Calculated properties

Bi₃Ga₃In₂O₁₂ (No. 230) by DFT (r2SCAN) → rigidity modulus 61 GPa, E 160 GPa
B₆O₁₈Pb₈Zn (No. 148) by DFT (r2SCAN) → rigidity modulus 13.0 GPa, E 35.8 GPa, transverse contraction ratio 0.37, crystal density 7.11 g/cm³, B 47.6 GPa, elastic anisotropy (universal index) 1.8
Br₆Cs₂MoNa (No. 225) by r²SCAN+U+rVV10 → rigidity modulus 13 GPa, E 33 GPa
Ca3PdSn3 (C2/m) by DFT (r2SCAN) → rigidity modulus 29.2 GPa, E 73.8 GPa, transverse contraction ratio 0.26, crystal density 5.11 g/cm³, B 51.9 GPa, elastic anisotropy (universal index) 0.17
BaH₂O₂ (No. 14) by DFT (r2SCAN) → rigidity modulus 21.8 GPa, E 56.7 GPa, transverse contraction ratio 0.30, crystal density 4.58 g/cm³, B 47.1 GPa, elastic anisotropy (universal index) 0.19; vs experiment: density 4.495 g/cm³ (monoclinic)
C₂₄H₂₄MnN₆O₄ (No. 2) by r²SCAN+rVV10 → rigidity modulus 7.6 GPa, E 20.2 GPa, transverse contraction ratio 0.33, crystal density 1.64 g/cm³, B 15.0 GPa, elastic anisotropy (universal index) 5.5
ZnNi2SbO6 (R3) by r²SCAN+U → rigidity modulus 67.6 GPa, E 180 GPa, transverse contraction ratio 0.33, crystal density 6.40 g/cm³, B 179 GPa, elastic anisotropy (universal index) 0.42
LiNiVO4 (Imma) by r²SCAN+U → rigidity modulus 72 GPa, E 183 GPa
SbScTi (No. 129) by DFT (r2SCAN) → rigidity modulus 48.1 GPa, E 123 GPa, transverse contraction ratio 0.28, crystal density 5.66 g/cm³, B 94.6 GPa, elastic anisotropy (universal index) 1.0
La₆P₂Sb₃Se (No. 12) by r²SCAN+rVV10 → rigidity modulus 39.0 GPa, E 97.9 GPa, transverse contraction ratio 0.26, crystal density 5.95 g/cm³, B 66.7 GPa, elastic anisotropy (universal index) 1.2
BeF₄K₂ (No. 62) by DFT (r2SCAN) → rigidity modulus 18.8 GPa, E 48.0 GPa, transverse contraction ratio 0.28, crystal density 2.70 g/cm³, B 35.5 GPa, elastic anisotropy (universal index) 0.20
In₅RhU (No. 123) by DFT (r2SCAN) → rigidity modulus 46.3 GPa, E 117 GPa, transverse contraction ratio 0.27, crystal density 9.39 g/cm³, B 83.1 GPa, elastic anisotropy (universal index) 0.03